First-principles data

Cu2ScO4 [I41/a] was studied in DFT (PBEsol), where its E_f equals -1.68 eV/atom. Within DFT (PBE), potassium triniobate (KNb3O8) [Cmcm] is found to have an E_f of -2.64 eV/atom. Sr16Cu7CrO28 [P1] was studied in r²SCAN+U, where its E_f equals -2.30 eV/atom. Within r²SCAN+U, Ta6FeMn2O18 [C2/m] is found to have an E_f of -2.95 eV/atom. rhodium orthophosphate (RhPO4) [Cmcm] was studied in r2SCAN meta-GGA, where its E_f equals -1.71 eV/atom. BiNaTe2 [R-3m] was studied in r2SCAN meta-GGA, where its E_f equals -0.65 eV/atom. BiScHf2O8 [P2] was studied in r2SCAN meta-GGA, where its E_f equals -2.95 eV/atom. Within r²SCAN+rVV10, nickel phosphorus triselenide (NiPSe3) [C2/m] is found to have an E_f of -0.28 eV/atom. In4GeSe4 [Pa-3] was studied in HSE06 hybrid DFT, where its E_f equals -0.55 eV/atom. Sc2SbSe [P-6m2] was studied in r2SCAN meta-GGA, where its E_f equals -1.45 eV/atom. Within r2SCAN meta-GGA, Cd3BO7P [Pna21] is found to have an E_f of -2.00 eV/atom. Mo2W5Nb [P42/mmc] was studied in optB88-vdW (remark: doubtful: it includes the strain energy of another functional's geometry), where its E_f equals -0.03 eV/atom. Sn3CaTe4 [Cmmm] was studied in r²SCAN+rVV10, where its E_f equals -0.66 eV/atom. Within r2SCAN meta-GGA, NiRh2Se4 [C2/m] is found to have an E_f of -0.43 eV/atom. C12H21ClO3Sn2 [P-1] was studied in r²SCAN+rVV10, where its E_f equals -0.29 eV/atom. Within TPSS, HfHg3Se2Br6 [P21/c] (remark: doubtful: it includes the strain energy of another functional's geometry) is found to have an E_f of -0.85 eV/atom. Within r2SCAN meta-GGA, SnCsSbF6 [P3] is found to have an E_f of -2.62 eV/atom. Within r2SCAN meta-GGA, RuCoNb6 [Pm-3] is found to have an E_f of -0.12 eV/atom. CdAu2SiTe4 [I-42m] was studied in r²SCAN+rVV10, where its E_f equals -0.10 eV/atom. Within r2SCAN meta-GGA, Ga2Ir2Ta2Zr [R-3m] is found to have an E_f of -0.63 eV/atom. Cs3GeCl7 [P4/mbm] was studied in r²SCAN+rVV10, where its E_f equals -1.82 eV/atom. Within r²SCAN+rVV10, ScGa [Pm-3m] is found to have an E_f of -0.65 eV/atom. Within r2SCAN meta-GGA, Ir3Mg [Imm2] is found to have an E_f of -0.28 eV/atom. CuAl2-type iron digermanide was studied in vdW-DF2, where its E_f equals 0.21 eV/atom.